Calculated properties

Calculations on CsRbTe2 (Pmc2_1) (-2% (001) biaxial strain) with DFT (PBEsol) yield a calculated band gap of 0.89 eV.
Calculations on RbO2Cl (C2/c) with DD-r2SCANH yield a calculated band gap of 7.71 eV.